Simulation summary

Task: estimate the PBE result for Pt6GaBi (P4/mmm).
Answer: volume of the unit cell 133.8 Å³, number of formula units Z 1 and volume per atom 16.72 Å³

Task: estimate the HSE06 result for TiCu2Si (F-43m).
Answer: cell volume 210.2 Å³, number of atoms in the cell 16 and volume per atom 13.14 Å³

Q: What does PBE+U give for monoclinic NbMnF7 (P2_1/m)?
A: The unit-cell volume is 249.8 Å³, the number of formula units Z is 2 and the volume per atom is 13.88 Å³.

Task: estimate the r2SCAN+rVV10 result for triclinic C32H16Cl2GeN8 (P-1).
Answer: unit cell volume 623.0 Å³, number of formula units Z 1 and volume per atom 10.56 Å³

Task: estimate the PET-MAD-S 1.6 (machine-learned potential) result for monoclinic ordered GeS0.2Se0.2Te0.6 (Cm).
Answer: unit cell volume (20 atoms) 517.0 Å³ and volume per atom 25.85 Å³

Q: What does r²SCAN give for Mn2P (Cmcm)?
A: The unit cell volume is 153.4 Å³ and the number of formula units Z is 4.

Task: estimate the r²SCAN result for orthorhombic KGeTe (Cmcm).
Answer: cell volume 449.6 Å³, number of formula units Z 4 and volume per atom 37.47 Å³

Task: estimate the PBE result for orthorhombic TlFe2P (Pnma).
Answer: unit cell volume 242.6 Å³ and number of atoms in the cell 16

Task: estimate the SevenNet-0 (machine-learned potential) result for hexagonal Pt2B (P6_3/mmc) (remark: doubtful: it relaxed to a cell whose proportions differ from the given one's by over 8%).
Answer: conventional cell volume 77.97 Å³, number of formula units Z 2 and volume per atom 12.99 Å³

Q: What does PBEsol give for monoclinic Ta3CdHgTl3O14 (C2/c)?
A: The unit cell volume (Z = 4) is 1155 Å³.

Task: estimate the r²SCAN result for Zn2InAsN4 (I-42m).
Answer: volume of the conventional unit cell (16 atoms) 197.0 Å³

Q: What does r²SCAN give for triclinic LiAs3Se5 (P-1)?
A: The unit-cell volume is 454.1 Å³, the number of atoms in the cell is 18 and the volume per atom is 25.23 Å³.